Simulation summary

Q: What does PBEsol give for ordered Hg0.75Zn0.25Te (Pm) (-2.4% uniaxial strain along [100]) (remark: without LO-TO splitting)?
A: The highest-frequency Γ mode without LO–TO splitting is 177 cm-1.

Task: estimate the PET-OMat-S (machine-learned potential) result for CuGeTa (P6_3/mmc) (remark: without LO-TO splitting).
Answer: highest-frequency Γ mode without LO–TO splitting 249 cm-1